Compound & Space group & Functional & Result \\
\hline
Ba2RhPt & P-3m1 & DFT-r2SCAN & unit cell volume 121.0 Å³; number of atoms in the cell 4; volume per atom 30.25 Å³ \\
D022 TaNi$_3$ & - & DFT-r2SCAN & cell volume (Z = 2) 96.08 Å³; volume per atom 12.01 Å³ \\